Computed values

According to DFT-r2SCAN, the (10-11) surface of BaCa2Mg9 (space group R-3m) (ending in Ca over Mg) has a WF of 2.86 eV.